DFT results

formula	space group	case	functional	remark	result
TaRe2S5Se	P3m1	-	r²SCAN+SOC	-	average DOS within approximately ±0.2 eV of the Fermi level 0.583 states/eV per atom; highest spin magnetic moment among all atomic sites 0.656 Bohr magnetons; maximum on-site orbital magnetic moment (absolute value) 0.211 Bohr magnetons
YbGd2In3	P-3m1	-	PBEsol	-	net magnetization 2.4 μ_B/atom
Tl2VCl6	I4/mmm, No. 139	-	r²SCAN+U+rVV10	-	average spin moment per V atom including induced moments 1 Bohr magnetons
Y4GeTe4	C2/m, No. 12	Ge(i), optimal growth conditions for forming the defect	r²SCAN+rVV10 with HSE06 band edges	further charges may be stable	midgap formation energy 1.00 eV
VAlGe	P4/nmm, No. 129	-	r²SCAN	-	DOS at the Fermi level 0.52 per eV per atom
Na2TlNpCl6	R3, No. 146	-	r²SCAN+rVV10	-	formation energy relative to the convex hull 55 meV/atom; crystal binding energy relative to isolated atoms 3.80 eV per atom; theoretical density 4.10 g cm⁻³; DFT+SOC formation energy -2.017 eV per atom
MnHfO4	P2/c	at 300 K	r²SCAN+U	-	wavenumber below which vibrational modes carry 50% of the heat current 90 1/cm; wavenumber below which vibrational modes carry 90% of the heat current 366 1/cm
Rb3NaZn2F9	P-3m1, No. 164	-	r²SCAN	-	abs(C_Q) for Zn 2.57 MHz; highest NQR transition frequency for Zn 0.770 MHz
NaNpF4	I41/amd, No. 141	-	r²SCAN shifted to the HSE06 gap	-	zero-frequency electronic refractive index 1.55; high-frequency dielectric constant 2.40; optical constant n at 589 nm 1.57; long-wavelength Δn 0.039; optical birefringence at 589 nm 0.048; Abbe number (ν_d) 42
PtSeTe/WSe2 van der Waals heterostructure	-	-	r²SCAN+rVV10 with HSE06 band edges	this method failed a lab check: barrier for holes	E_v(WSe2) - E_v(PtSeTe) -0.392 eV
PbSn2ZnTe4	Pmm2	at 1.5 GPa	r²SCAN	-	computed VBM–CBM gap 0.0 eV
SrLaNiRuO6	Pc, No. 7	-	r²SCAN+U	-	per-axis rms displacement of Sr atoms from equilibrium at 298 K 0.081 angstrom; per-axis rms displacement of La atoms from equilibrium at 298 K 0.077 angstrom; per-axis rms displacement of Ni atoms from equilibrium at 298 K 0.064 angstrom; per-axis rms displacement of Ru atoms from equilibrium at 298 K 0.056 angstrom; per-axis rms displacement of O atoms from equilibrium at 298 K 0.085 angstrom
Ca2MgZn4Ga3	P-4m2, No. 115	-	r²SCAN	-	position of the reflectivity dip 620 nm; dip reflectance 47 %
Tl2RaBr8	C2/m, No. 12	-	r²SCAN+rVV10	-	electron effective mass at 5° from the a axis 0.26 m_e; electron mass parallel to the b-axis 0.38 m_e; electron effective mass at 5° from the normal to the ab plane 1.1 m_e
Zr2Ag2Ga3Sn	Fmmm, No. 69	-	r²SCAN	-	computed VBM–CBM gap 0.0 eV
RhPt9Cu2	P4/mmm, No. 123	-	r²SCAN	-	shortest Pt–Pt bond length 2.72 angstrom; d_NN(Pt–Cu) 2.73 angstrom; d_NN(Rh–Pt) 2.74 angstrom
Sr3Pt8Ga	R3m, No. 160	-	r²SCAN	-	interband ε_2 at 3 eV 14; interband ε_2 at 5 eV 6.3
ScSbS3	P21/m, No. 11	(001) surface plane	band alignment in G0W0 (on r²SCAN's bands)	-	IP (G0W0, most stable surface) 6.33 eV; surface G0W0 electron affinity 4.63 eV
PtAg	Pmmn	-	rMS-RPBEl	doubtful: it includes the strain energy of another functional's geometry	ΔH_f 0.0 eV per atom
delafossite AgInO2	R-3m	-	LDA	-	lowest optical phonon frequency at Γ (imaginary shown as negative) 81.60 1/cm
amorphous Zr0.7Nb0.3O1.31N0.56 gate dielectric on GaN	-	-	r²SCAN	a learned potential made the glass	density ρ of the insulating film 5.331 g cm⁻³; electronic dielectric constant of the gate insulator 5.913
I-42d CuInSe2(110) on Pna21 BiInO3(100)	-	-	r²SCAN+rVV10 with HSE06 band edges	-	E_v(CuInSe2) - E_v(BiInO3) 1.75 eV
SrBi2O6	P-31m, No. 162	V(Bi)⁰, Bi-rich	r²SCAN	-	E_f 7.2 eV
orthorhombic In2W3O12	-	In/W site exchange, charge: 0	r²SCAN	-	formation energy of a close antisite pair 4.66 eV